DFT results

When rhombohedral CaAl2As2 (#166) is calculated with r2SCAN meta-GGA, the electron mass (in the ab plane) is 0.25 m_e and the electron mass (along c) is 1.5 m_e. When monoclinic CaMn3Al9 (#12) is calculated with r2SCAN meta-GGA, the energy of formation is -0.3 eV/atom. We ran r2SCAN meta-GGA on orthorhombic Sc5TiAl6 (#71) and found that its plasma frequency is 2.01 eV, its rms Fermi velocity is 2.56 ×10⁵ m/s, its resistivity times mean free path is 35.3 ×10⁻¹⁶ Ω m², its lowest plasma frequency is 1.90 eV, its highest plasma frequency is 2.09 eV and its resistivity times mean free path along best axis is 33.1 ×10⁻¹⁶ Ω m². When Sn6Te5Se (C2/m) is calculated with r2SCAN+rVV10, the mean Bader basin volume (Sn) is 25.5 Å³, the mean Bader basin volume (Te) is 37.2 Å³ and the mean Bader basin volume (Se) is 31.4 Å³.